CaZnSi2O6 clinopyroxene, Sb substituting for Si, 1 in 8 by HSE → computed width of the largest electronic gap close to E_F 2.303 eV, computed HOMO-LUMO energy gap ΔE_HL 1.636 eV, net spin magnetic moment per cell 1 μB, maximum site-projected spin moment 0.193 μB
orthorhombic Ag2MnSbSe4 in No. 31 by GGA-PBEsol → compression modulus 42 GPa
orthorhombic intermetallic Ba2Ag3Ga5 in No. 72 by r²SCAN → Fermi-level density of states 0.43 per eV per atom
tetragonal intermetallic Y3Ir2Zn in No. 123 by r²SCAN → density of states at the Fermi energy including spin-orbit interaction 0.52 per eV per atom, cohesive energy E_c including the spin-orbit interaction 5.13 eV/atom